Computed values

- sulvanite Cu₃NbS₄ [P4̄3m, No. 215], hydrogen interstitial (Hᵢ): r2SCAN with HSE06 band edges number of singly occupied orbitals in the +1 charge state 0.00, number of singly occupied orbitals in the 0 charge state 1, number of singly occupied orbitals in the -1 charge state 0.00
- ZrTaFe₂Ir₂Ga₂ [P4̄m2, No. 115]: rMS-RPBEl mean atomic volume 14.5 Å³/atom
- AlBN₂ [P3m1, No. 156], +1.5% biaxial strain in the (0001) plane: r2SCAN strain-induced change in total energy 6.324 meV/atom, average of the two in-plane principal stresses (tension taken as positive) 8.186 GPa
- cerium vanadium oxide (CeV₄O₁₂) [Pbcn, No. 60]: r2SCAN density 3.07 g/cm^3, E_hull (compound itself excluded from the hull) 32 meV/atom, cohesive energy (E_coh) 6.02 eV atom⁻¹
- lanthanum copper aluminum sulfide (LaCu₂AlS₄) [I222, No. 23]: r2SCAN max. electronic part of the linear EO coefficient r 1.02 pm/V
- NiPdIn₂ intermetallic [Fm3̄m, No. 225]: r2SCAN orbital-resolved DOS at EF for Ni 3d (eV⁻¹ per Ni atom) 0.53, orbital-resolved DOS at EF for Pd 4d (eV⁻¹ per Pd atom) 0.19, orbital-resolved DOS at EF for In 5s (eV⁻¹ per In atom) 0.057, orbital-resolved DOS at EF for In 5p (eV⁻¹ per In atom) 0.26
- uranium manganese germanide (UMn₂Ge₂) [I4/mmm, No. 139], +3.6% biaxial strain in the (001) plane: HISS (remark: doubtful) strain-induced change in total energy 20.58 meV/atom, average of the two in-plane principal stresses (tension taken as positive) 4.461 GPa
- layered perovskite Sr2RuO4 [I4/mmm], (001) surface: r2SCAN work function Φ 2.39 eV
- Ra₂GeO₄ [Cmce, No. 64]: r2SCAN enthalpy of formation -2.58 eV atom⁻¹
- Ag4MnCl6F [F-43m]: r2SCAN+U+rVV10 closest Ag–F contact distance 2.30 Å, closest Mn–Cl contact distance 2.46 Å
- Mg2PuN3 [Pnma]: r2SCAN closest Pu–N contact distance 2.01 Å, closest Mg–N contact distance 2.14 Å
- VPd₂Al intermetallic [Fm3̄m, No. 225], on the lattice of VNi2Al: PBEsol+DMFT max. long-lived d moment (PM state) 1.378 μ_B, max. d-shell μ_inst 2.308 μ_B, mass enhancement m*/m 2.105
- wolframite-type GaNbO₄, p-type transport: r2SCAN + spin-orbit coupling maximum power factor per unit relaxation time (PF/τ) at 300 K 31 ×10¹⁰ W/(m K² s), maximum power factor per unit relaxation time (PF/τ) at 600 K 47 ×10¹⁰ W/(m K² s), maximum power factor per unit relaxation time (PF/τ) at 900 K 49 ×10¹⁰ W/(m K² s)
- RbPaO3 [Pm-3m]: r2SCAN enthalpy of formation -3.36 eV atom⁻¹
- NH₄Cl [P4̄3m, No. 215]: revTPSS elastic tensor component C33 43.6 GPa, elastic tensor component C44 11.7 GPa, elastic tensor component C66 11.7 GPa
- Sr6Au5Sb [Immm]: r2SCAN EFG tensor eigenvalue Vzz for Sb -2.43 ×10²¹ V/m², asymmetry parameter of the electric field gradient at Sb 0.19, abs(CQ) for Sb 31.9 MHz, maximum antimony nuclear quadrupole resonance (NQR) frequency 9.51 MHz
- chromium nickel boride (CrNi₂B₄) [Immm, No. 71]: r2SCAN shear modulus of elasticity 153 GPa, Young's modulus E 383 GPa, lateral contraction ratio ν 0.25, density 6.43 g/cm^3, inverse volume compressibility 254 GPa, universal elastic anisotropy index 0.15
- K₅CuO₂(O₂) [P2₁2₁2₁, No. 19], (100) facet: r2SCAN+U surface formation energy 0.19 J/m2
- Mg₈Rh₂Zn intermetallic [C2/m, No. 12]: r2SCAN Im ε_inter at ħω = 3 eV 11, Im ε_inter at ħω = 5 eV 3.7
- SrPtGaGe2 [I-4m2]: r2SCAN N(EF) including spin-orbit coupling 0.25 per eV per atom
- tantalum niobium carbide (TaNb₅C₃) [R3, No. 146]: r2SCAN a 5.421 Å, cell parameter along the c axis 14.92 Å
- HfZr₂PdNi₃Sb₄ [Pm, No. 6], +1.6% biaxial strain in the (001) plane: PET-OMat-S (machine-learned potential) mean atomic volume 19.9 Å³/atom
- ZrTiO4 [P21], +2.25% shear strain between [010] and [001]: PBEsol strain-induced change in total energy 1.386 meV/atom, shearing stress (τ) 1.933 GPa
- lithium aluminum telluride (LiAlTe₂) [I4̄2d, No. 122]: r2SCAN, of the electrons alone, at long wavelengths Δn 0.054, refraction index 2.367
- SiSe₂ [P2₁/c, No. 14], vacancy on the silicon sublattice (V_{Si}), site 4e at 0.36 0.2 0.36: r2SCAN+rVV10 with HSE06 band edges (remark: further charges may be stable) ε(+2/0) − Ev 0.52 eV, Ec − ε(+2/0) 2.72 eV, acceptor ionization energy (0/−1) 1.61 eV, Ec − ε(0/−1) 1.64 eV, ε(−1/−2) − Ev 1.91 eV, Ec − ε(−1/−2) 1.33 eV
- niobium gallium tin carbide (Nb₄GaSnC₂) [P6̄m2, No. 187]: r2SCAN Im ε_inter at ħω = 3 eV 17, Im ε_inter at ħω = 5 eV 13
- C₃H₁₀Br₃HgN [P2₁/c, No. 14]: r2SCAN+rVV10 b-axis hole mass mh,b 1.4 m0, hole effective mass mh* at 2° from [001] 5.2 m0
- cadmium titanium tungsten oxide (CdTiWO₆) [P3̄1c, No. 163]: r2SCAN hole effective mass mh* harmonically averaged over directions 1.043 m0
- RbHTe [Amm2, No. 38]: r2SCAN+rVV10 E(VB) − E(VB−1) 0.03 eV
- K2PbSe2O8 [R-3m]: HSE06+BSE binding energy of the lowest zero-momentum exciton 1.529 eV, first bright exciton energy EX 4.154 eV, refractive index at λ = 589 nm from the Bethe–Salpeter equation 1.913
- LaP₃O₉ [C222₁, No. 20]: r2SCAN b-axis hole mass mh,b 2.0 m0, effective mass of holes in the a direction 3.0 m0
- La2Ir4Ge3Sb [P-4m2]: r2SCAN mean Bader effective charge QB of La 1.64 e, mean Bader effective charge QB of Ir -1.12 e, mean Bader effective charge QB of Ge 0.25 e, mean Bader effective charge QB of Sb 0.44 e